First-principles data

compound, space group, functional, remark, result
Ga6PdRhBa2, "R-3m, No. 166", r2SCAN, -, worst-axis ρ0λ 33.3 ×10⁻¹⁶ Ω m²
CoCl2·H2O, "Pna2_1, No. 33", r2SCAN+U+rVV10 and HSE06, -, low-frequency dielectric constant 8.7
β-Al1.5In0.25Ga0.25O3/β-Al0.75In0.25GaO3 heterojunction (substrate: β-Ga2O3(010)), -, a dielectric-dependent hybrid + SOC, this method failed a lab check: barrier for holes, valence band lineup (first layer measured from the second layer) -0.170 eV
Mo3WS8, "P-6m2, No. 187", r2SCAN, -, mean ε∞ 11.50; average static dielectric constant 11.5; average polar optical phonon energy ħω_po 49 meV; average phonon energy 36 meV